DFT results

r²SCAN+U run on orthorhombic NiAlO2(OH)2 in Pmc21, orthorhombic finished: formation energy = -1.8 eV per atom
r²SCAN run on monoclinic LiNb10O18 in P21/c, monoclinic, (011) facet, a half layer of Li2O2 termination above NbO4 finished: workfunction = 4.0 eV
r²SCAN run on orthorhombic VNiPt in Pmmn, orthorhombic finished: zz component of the V electric-field-gradient tensor in its principal axis system = 1.24 ×10²¹ V/m², abs(CQ) for V = 1.56 MHz, maximum vanadium nuclear quadrupole resonance (NQR) frequency = 0.333 MHz, zz component of the Ni electric-field-gradient tensor in its principal axis system = 1.94 ×10²¹ V/m², quadrupole asymmetry parameter for nickel = 0.63
r²SCAN run on rhombohedral CaPd(BO3)2 in R-3, rhombohedral finished: ε(0) = 10